## YCu4Al in F-43m
MS-B86bl results
unit cell volume: 353.6 Å³
number of formula units Z: 4
volume per atom: 14.73 Å³

## TaTiCN in R3m, no. 160
GGA-PBEsol results
unit cell volume (hexagonal axes): 122.5 Å³
number of atoms in the cell: 12

## strontium hafnium oxide in Cmcm, no. 63
GGA-PBEsol results
unit cell volume (20 atoms): 412.9 Å³
volume per atom: 20.64 Å³

## BaPdS2O in Cmcm, no. 63
MACE-MPA-0 (machine-learned potential) results
unit cell volume: 416.7 Å³
number of atoms in the cell: 20

## titanium(IV) oxide in P3_121, no. 152
GGA-PBE results
unit cell volume (9 atoms): 180.1 Å³

## Ba2NiSbO6 in Fm-3m, no. 225
PET-OMat-S (machine-learned potential) results
unit cell volume (40 atoms): 564.5 Å³

## gold tin germanide (Au10SnGe) in P-1, no. 2
GGA-PBEsol results
unit cell volume: 210.7 Å³
number of formula units Z: 1
volume per atom: 17.56 Å³

## B2 YAu in Pm-3m
PBE+D3 results
unit cell volume: 45.08 Å³
number of formula units Z: 1

## Ag2SiSeTe2 in Cmc2_1, no. 36
PET-OMat-S+D3(BJ) (machine-learned potential) results
unit cell volume (Z = 4): 662.6 Å³

## rubidium gadolinium fluoride (RbGd2F7) in C2/m, no. 12
GGA-PBE results
unit cell volume: 738.8 Å³
number of formula units Z: 4

## CrFe2Al in F-43m
GGA-PBEsol results
remark: doubtful
unit cell volume (16 atoms): 184.5 Å³

## ordered ZnGeAs0.5Sb1.5 in C2, no. 5
r²SCAN results
unit cell volume (16 atoms): 430.9 Å³
volume per atom: 26.93 Å³